Calculated properties

crystal & symmetry & method & result \\
\hline
SrCa$_{3}$Ru$_{2}$O$_{8}$ & Iba2 & r²SCAN & average Bader volume per Sr atom 15.7 Å^3; average Bader volume per Ca atom 12.1 Å^3; average Bader volume per Ru atom 10.3 Å^3; average Bader volume per O atom 13.3 Å^3 \\
Ni3Zn2 & Fdd2 & r²SCAN & average Bader volume per Ni atom 11.7 Å^3; average Bader volume per Zn atom 11.1 Å^3 \\